{"formula": "Ga2Mg2S5", "sg": "P-3m1", "xc": "HSE06+D3", "unit cell volume [Å³]": 173.2, "number of atoms in the cell": 9, "volume per atom [Å³]": 19.25}
{"formula": "BiFI2", "sg": "Immm", "xc": "r2SCAN+rVV10", "unit cell volume [Å³]": 281.6, "number of atoms in the cell": 8, "volume per atom [Å³]": 35.20}
{"formula": "Mg6RhBi2", "sg": "Immm", "xc": "r2SCAN+rVV10", "unit cell volume (Z = 2) [Å³]": 449.8}
{"formula": "LiBC", "sg": "P-6m2", "xc": "PBEsol+D3(BJ)", "unit cell volume (3 atoms) [Å³]": 22.12}
{"formula": "CdCs3I4NO3", "sg": "Pnma", "xc": "r2SCAN+rVV10", "unit cell volume (48 atoms) [Å³]": 1667}
{"formula": "Sr2Pt4Si3", "sg": "I-4m2", "xc": "PBEsol", "unit cell volume [Å³]": 343.7, "number of atoms in the cell": 18}
{"formula": "As2Ga4O9", "sg": "Pmc2_1", "xc": "r²SCAN", "unit cell volume (Z = 4) [Å³]": 731.4}
{"formula": "Cs6Gd4O9", "sg": "P-3", "xc": "r²SCAN", "unit cell volume [Å³]": 452.2, "number of formula units Z": 1, "volume per atom [Å³]": 23.80}
{"formula": "ZrGa2-type Al2Ti", "xc": "PBE", "unit cell volume (12 atoms) [Å³]": 192.2}
{"formula": "BaO6PbSnTi", "sg": "P4_2/mmc", "xc": "PBEsol", "unit cell volume (Z = 2) [Å³]": 263.9}
{"formula": "1T-HfS2", "xc": "vdW-DF-cx", "unit cell volume (3 atoms) [Å³]": 65.25}
{"formula": "CoFeRh4S8", "sg": "F-43m", "xc": "r²SCAN", "unit cell volume (Z = 4) [Å³]": 957.6, "volume per atom [Å³]": 17.10}